Calculated properties

tetragonal Sn2Au2Sr (P4/nmm, no. 129) by r2SCAN → orbital-resolved DOS at EF for Sr 4d (eV⁻¹ per Sr atom) 0.33, orbital-resolved DOS at EF for Au 5d (eV⁻¹ per Au atom) 0.097, orbital-resolved DOS at EF for Sn 5s (eV⁻¹ per Sn atom) 0.070, orbital-resolved DOS at EF for Sn 5p (eV⁻¹ per Sn atom) 0.46
monoclinic C16H8Br2N2O2 (P2_1/c, no. 14) by LDA → direction-averaged hole mass mh (harmonic mean) 5.187 m_0